Computed values

## Ga₂Al₃O₈ [C2/m, #12], biaxially strained by +1% in the (010) plane
GGA-PBEsol results
lowest optical phonon at the zone centre (negative if imaginary): 155.9 cm⁻¹

## CdI2-type GeI2 [P-3m1], -0.75% biaxial strain in the (0001) plane
r2SCAN+rVV10 results
lowest optical phonon at the zone centre (negative if imaginary): 64.40 cm⁻¹

## Hf2VMo2 [R-3m], +3.6% uniaxial strain along [11-20]
r²SCAN results
lowest optical phonon at the zone centre (negative if imaginary): 118.8 cm⁻¹

## TiN (titanium(III) nitride) [P-6m2, #187]
MACE-MPA-0 (machine-learned potential) results
lowest optical phonon at the zone centre (negative if imaginary): 420.0 cm⁻¹

## BaO₃ [Aea2, #41], under 10 GPa
HSE results
lowest optical phonon at the zone centre (negative if imaginary): -50.69 cm⁻¹

## AcAg₂BS₄ [I222, #23], -3.6% strain along [100], no Poisson relaxation
PET-OMat-S (machine-learned potential) results
lowest optical phonon at the zone centre (negative if imaginary): 34.32 cm⁻¹

## SrAuCuGe2 [I-4m2], +2.25% biaxial strain in the (001) plane, other dimensions held
PET-OMat-S (machine-learned potential) results
lowest optical phonon at the zone centre (negative if imaginary): 12.38 cm⁻¹

## Hg2Mg4SeTe5 [P3m1], -1.6% uniaxial strain along [11-20]
r²SCAN results
lowest optical phonon at the zone centre (negative if imaginary): 15.57 cm⁻¹